DFT results

We ran PET-MAD (a learned potential that was trained on r2SCAN), at its own relaxed structure and not DFT's on Al4W (Cm) and found that its cell volume (30 atoms) is 477.3 Å³.